DFT results

Q: What does r2SCAN+rVV10 give for rhombohedral Hf₂PNSe (R-3m)?
A: The unit cell volume (hexagonal axes) is 1090 Å³ and the number of atoms in the cell is 60.

Task: estimate the optPBE-vdW result for trigonal In₆TeSe₂S₃ (P3m1).
Answer: unit cell volume (12 atoms) 367.4 Å³

Q: What does DFT (PBE) give for cubic TaGe₃ (Pm-3n)?
A: The unit cell volume is 139.0 Å³ and the number of atoms in the cell is 8.

Q: What does DFT (PBE) give for hexagonal Co₆TbGe₆ (P6/mmm)?
A: The unit cell volume (13 atoms) is 177.3 Å³ and the volume per atom is 13.64 Å³.

Task: estimate the DFT (PBE) result for trigonal AlSc₅N₆ (P31m).
Answer: unit cell volume 156.4 Å³ and number of formula units Z 1

Q: What does PET-OMat-S (machine-learned potential) give for orthorhombic NbTaC₂ (Pmma)?
A: The unit cell volume (8 atoms) is 90.47 Å³.

Q: What does r2SCAN meta-GGA give for tetragonal FeCuF₄ (I4/mcm)?
A: The unit cell volume (24 atoms) is 257.0 Å³.

Task: estimate the r2SCAN meta-GGA result for monoclinic Ta₄MnC₂S₄ (P2/m).
Answer: unit cell volume 169.0 Å³ and number of atoms in the cell 11

Q: What does sX-LDA give for tetragonal KCs₂OI (P4/mmm)?
A: The unit cell volume is 170.2 Å³ and the number of formula units Z is 1.

Q: What does DFT-LDA give for Hf2SnGeO8 (Cmm2)?
A: The unit cell volume is 271.9 Å³ and the number of formula units Z is 2.

Task: estimate the r2SCAN meta-GGA result for Cd2In2O5 (R3m).
Answer: unit cell volume (hexagonal axes) 399.9 Å³ and number of atoms in the cell 27

Task: estimate the DFT-LDA result for tetragonal Al₄AgNi (P4/mmm).
Answer: unit cell volume (6 atoms) 96.22 Å³ and volume per atom 16.04 Å³